First-principles data

Within DFT (r2SCAN), Cs2SeI6 (Fm-3m, #225) is found to have a calculated direct band gap of 1.334 eV. chalcopyrite AgAlSe2 was studied in MN15-L, where its calculated direct band gap equals 2.119 eV. Experiment gives it a band gap of 2.55 eV (chalcopyrite). Within hybrid DFT (HSE06), Rb2Li2GeO4 (C2/m, #12) is found to have a calculated direct band gap of 4.656 eV. Cd5S4Te (R3m, #160) was studied in M08-SO, where its calculated direct band gap equals 2.160 eV. In the lab, CdS0.8Te0.2 (alloy, wurtzite, P63mc) shows an optical gap of 2.0 eV (film, direct allowed transition, optical transmission). Within HISS, Pb4CdS3Se2 (I4mm, #107) (+2.25% biaxial strain in the (110) plane) is found to have a calculated direct band gap of 1.416 eV, an E_strained − E_unstrained of 8.644 meV/atom and a mean in-plane stress σ∥ (positive = tensile) of 2.097 GPa. Within DD-RSH-CAM, BeZnGe2As4 (I-4, #82) (+2.25% shear strain between [100] and [001]) is found to have a calculated direct band gap of 1.472 eV. LiCuP2 (C2/m) (on the lattice of LiAuP2) was studied in sX-LDA, where its calculated direct band gap equals 1.749 eV. Within PBEsol0, Ba2TiSnO6 (P4/mmm, #123) is found to have a calculated direct band gap of 5.199 eV. C3ClN (P2_1/m, #11) was studied in HSE06+D3, where its calculated direct band gap equals 5.233 eV. Within DFT (PBEsol), Ruddlesden-Popper Ba2SnO4 (I4/mmm, #139) (+0.5% uniaxial strain along [001]) is found to have a calculated direct band gap of 3.053 eV. Within RS-DDH, CH3SiNO (Pnma) (+2% biaxial strain in the (001) plane) is found to have a calculated direct band gap of 9.382 eV. Within HISS+SOC, AlInGa2As3Sb (Amm2) (+1.5% biaxial strain in the (001) plane) is found to have a calculated direct band gap of 0.569 eV, an E_strained − E_unstrained of 4.014 meV/atom and a mean in-plane stress σ∥ (positive = tensile) of 1.652 GPa. Ag2CdGeTe4 (I-42m, #121) was studied in hybrid DFT (HSE06), where its calculated direct band gap equals 0.530 eV. Within HSE06+D3(BJ), AlHBrI (P-3m1, #164) is found to have a calculated direct band gap of 2.178 eV. Within r²SCAN+SOC, the (11-20) surface of KIrS2 (R3m) (16.6 Å film) is found to have a calculated direct band gap of 0.664 eV. CsYSSe (R3m) (on the lattice of CsScSSe) was studied in hybrid DFT (HSE06), where its calculated direct band gap equals 3.252 eV.